| compound | symmetry | case | theory | result |
|---|---|---|---|---|
| tetragonal Ba2Nb5O9 | P4/mmm, No. 123 | at T = 600 K | r²SCAN | median phonon mean free path for heat conduction 10 nm; κ-weighted median phonon speed 3.1 km s⁻¹; κ-weighted median phonon relaxation time 3.8 ps |
| hexagonal Ca3Mg2Au3 | P63/mcm, No. 193 | - | r²SCAN | unscreened free-carrier plasma energy ħω_p 3.90 eV; unscreened plasma energy (minimum over polarisation directions) 3.66 eV; position of the lowest plasmon resonance 10.37 eV; negative of the ratio of the real to the imaginary part of the permittivity at 633 nm 0.83; total solar absorptance of an opaque surface 31 %; T_vis of a 10 nm film 34 % |